Calculated properties

Nb5Hf2 [I4/mmm] by PBEsol → unit cell volume 260.0 Å³, number of atoms in the cell 14
Ru3Mn [P4/mmm] by PET-OMat-S (machine-learned potential) → unit cell volume 52.98 Å³, number of formula units Z 1
Ga2Rh2Ge [P-3m1] by SG4 → unit cell volume 76.87 Å³, number of formula units Z 1
BaScAgTe3 [Cmcm] by PET-MAD-S 1.6 (machine-learned potential) → cell volume V 739.8 Å³, number of formula units Z 4
CaMn(PO4)2 [P-3] by r2SCAN+U → conventional cell volume 133.9 Å³, number of formula units Z 1
Cu4ICl3 [P-43m] by PBEsol → conventional cell volume 164.5 Å³, number of formula units Z 1
TaPdBaKO6 [P6_3mc] by r2SCAN+rVV10 → unit cell volume 527.2 Å³, number of formula units Z 4
Ti5WAu2 [P-4m2] by r2SCAN+D3(BJ)-ATM → volume of the unit cell 128.8 Å³, number of atoms in the cell 8, volume per atom 16.10 Å³
Ir3CoSb4S4 [R3] by PBEsol → volume of the unit cell (hexagonal axes, 36 atoms) 636.1 Å³, volume per atom 17.67 Å³
Ba2SrFeO6 [I4/m] by PBEsol → unit-cell volume (Z = 2) 290.9 Å³
Ni2CaF6 [P-31m] by r2SCAN+U → unit cell volume 114.3 Å³, number of atoms in the cell 9, volume per atom 12.70 Å³
Ca4Ba3H12BrCl [I4mm] by r²SCAN → cell volume (Z = 2) 743.8 Å³